Simulation summary

CaCl2 in Pbcn was studied in r2SCAN, where its volume of the conventional unit cell (12 atoms) equals 333.4 Å³.